Calculations on MgZnO2 (P3m1) with PET-OMat-S (machine-learned potential) yield a unit cell volume of 49.24 Å³ and a number of formula units Z of 1.
With DFT (r2SCAN), we obtain for GeSi2Sn3 (I-4m2, no. 119) a conventional cell volume (Z = 2) of 332.2 Å³.
Calculations on Co3NiRh2Ti2 (Fmmm, no. 69) with PET-MAD-S 1.6 (machine-learned potential) yield a unit-cell volume (32 atoms) of 387.8 Å³ and a volume per atom of 12.12 Å³.
With PBE0, we obtain for L21 Co2GaTi a unit-cell volume of 203.4 Å³ and a number of formula units Z of 4.
Calculations on AsGaInP (R3m, no. 160) with DFT (PBE) yield a cell volume (hexagonal axes) of 301.7 Å³ and a number of formula units Z of 3.
Calculations on AgSSeY (Cmm2, no. 35) with DFT (r2SCAN) yield a conventional cell volume of 371.2 Å³ and a number of formula units Z of 4.
With DFT (r2SCAN), we obtain for bismuth orthoborate (P21/c, no. 14) a conventional cell volume (Z = 4) of 262.6 Å³.
Calculations on BrCsF (I4/mmm, no. 139) with hybrid DFT (HSE06) yield a conventional cell volume (12 atoms) of 380.7 Å³.